Simulation summary

hybrid DFT (HSE06) gives a neutral O vacancy (4-fold site) in In6ReO12 (space group R-3) (38-atom cell, from the pure elements) (remark: doubtful: it includes the strain energy of another functional's geometry) a ΔE_f of 3.33 eV.
hybrid DFT (HSE06) predicts that the (010) monoclinic Ba2BiSbO6 surface (9.0 Å thick) has a calculated bandgap energy of 1.71 eV.
r2SCAN with spin–orbit coupling gives Fe2CoRhP2 (space group Pmc2_1, No. 26) a magnetic anisotropy ΔE of 0.035 meV per magnetic atom, a magnetic hardness parameter √(K/(μ₀M_s²)) of 0.69, an upper limit of the energy product of 85 kJ/m³ and a spin magnetisation of 0.66 T.
r2SCAN shifted to the HSE06 gap with spin–orbit coupling gives KLiBi2F8 (space group P-1) an index of refraction at 18° to the b-axis for a wavelength of 589 nm of 1.67, a refractive index at 589 nm in a direction 31° from the a axis of 1.71 and a n(589 nm) at 25° from c of 1.71.
hybrid DFT (HSE06) gives Na2Mo2O5(SeO3)2 (space group C2/c) a calculated direct band gap of 3.94 eV and a bandgap calculated with spin–orbit coupling (SOC) of 3.91 eV.
hybrid DFT (HSE06) predicts that the (10-11) surface of CaMg2As2 (space group P-3m1) (ending in Mg over As, from the bulk band edges) has a surface ionisation energy of 4.04 eV.
DFT (r2SCAN) predicts that amorphous Si93Y7 oxynitride with 23% N (remark: a learned potential made the glass) has an energy of formation (E_form) of -2.434 eV per atom.
r2SCAN+U predicts that Na2UPuBr8 (space group P2/m, No. 10) has an E_hull of 30 meV per atom and a density of 4.66 g/cm³.
EAM (force field) gives Fe2PtPd (space group P4/mmm, No. 123) (+2.4% (001) biaxial strain) a strain energy E_s of 2.868 meV per atom and a ⟨σ_∥⟩ (tension positive) of 0.682 GPa.
r2SCAN with HSE06 band edges predicts that silicon at the nitrogen position in CsLiCN2 (space group P2/c, No. 13) (at the chemical potential limit most favorable to the defect) (remark: further charges may be stable) has a defect formation energy at mid-gap of 4.28 eV.
Boltzmann equation in the hybrid HSE06 gives Pb2YSbO6 (space group C2/c) (temperature: 300) an average κ_L at 300 K (HSE06, BTE) of 1.41 W m⁻¹ K⁻¹, a smallest eigenvalue of κ_lat (HSE06, phonon BTE, T = 300 K) of 1.28 W m⁻¹ K⁻¹, a κ_L anisotropy (max/min) at 300 K from the HSE06 phonon BTE of 1.23, an average phonon linewidth as a percentage of frequency at 300 K from a BTE calculation at the HSE06 level of 5.02 % and a wave-like tunneling fraction of κ_L at 300 K from the Boltzmann transport equation with HSE06 of 33.78 %.
DFT (PBEsol) gives CsCl-type NiMn (+4.5% uniaxial deformation along [111], cell otherwise fixed) a frequency of the lowest Γ-point optical mode (negative values denote imaginary frequencies) of 214.8 cm^-1.
DFT (r2SCAN) gives Ti3Rh2Zn3 (space group P-62m, No. 189) a Fermi-level DOS projected onto Ti 3d orbitals (per eV per Ti atom) of 1.04, a Fermi-level DOS projected onto Rh 4d orbitals (per eV per Rh atom) of 0.24 and a Fermi-level DOS projected onto Zn 3d orbitals (per eV per Zn atom) of 0.012.
r2SCAN+rVV10 predicts that Np(PO4)F2 (space group Pmmn, No. 59) has an electron effective mass along [100] of 8.9 mₑ and an electron effective mass along the c axis of 43 mₑ.
DFT (r2SCAN) predicts that CsNaTcF6 (space group P-31c, No. 163) has a shortest Tc–F distance of 1.95 Å, a shortest Na–F distance of 2.31 Å and a shortest Cs–F distance of 2.99 Å.
DFT (r2SCAN) gives CaPd3Sn2 (space group Pnma) an E_f of -0.70 eV per atom.
DFT (r2SCAN) predicts that La2GeO4(CO3) (space group P-1, No. 2) has a G-modulus of 43.4 GPa, a Young modulus of 114 GPa, a Poisson ratio (ν) of 0.31, a density of 5.36 g/cm³, a bulk modulus −V(∂P/∂V) of 96.6 GPa and an A_U of 0.61.
DFT (r2SCAN) predicts that Ta3Ni7 (space group P-1) has a minimum Ni–Ni interatomic distance of 2.35 Å and a shortest Ta–Ni distance of 2.51 Å.
DFT (r2SCAN) gives Ti4NbMn (space group C2/m, No. 12) an E_f of 0.01 eV per atom.
DFT (r2SCAN) predicts that Hf2CuGa3 (space group Cm) has an ε″ (interband, 3 eV) of 17 and an ε″ (interband, 5 eV) of 14.
DFT (PBEsol) gives MgAuZn2 (space group P4/mmm, No. 123) a frequency of the lowest Γ-point optical mode (negative values denote imaginary frequencies) of 86.56 cm^-1, an e-ph resistivity at 300 K (I ∥ ab) of 6.359 uOhm cm, a phonon contribution to the c-axis resistivity at 300 K of 6.972 uOhm cm, an e-ph coupling constant of 0.445 and a 300 K electron mean free path of 13.08 nm.
r2SCAN+rVV10 gives In(101) on KCl(110) (rock salt structure) (remark: this method failed a lab check: a work of adhesion's change between two substrates) a work of interfacial separation per unit area of 0.310 J/m², a min(W_sep, 2γ_metal) of 0.311 J/m² and an equilibrium wetting angle θ_eq of 113 deg.
r2SCAN with HSE06 band edges gives carbon at the nitrogen position in thorium nitride fluoride (space group R-3m, No. 166) a trap level E_t − E_v (0/-1) of 0.87 eV and a trap depth E_c − E_t (0/-1) of 2.42 eV.
HSEsol gives TiMo2Ga9 (space group Fmmm, No. 69) (using the TiMo2Al9 cell parameters) a density of states N(E) averaged over approximately E_F ± 0.4 eV of 0.275 states/eV per atom.